First-principles data

Q: What does PET-MAD-S 1.6 (machine-learned potential) give for Sn$_2$GeSeTe$_2$ [P-3m1]?
A: The unit-cell volume is 172.8 Å³ and the number of atoms in the cell is 6.

Q: What does hybrid DFT (HSE06) give for GeO2 [Fddd]?
A: The unit-cell volume is 247.5 Å³, the number of formula units Z is 8 and the volume per atom is 10.31 Å³.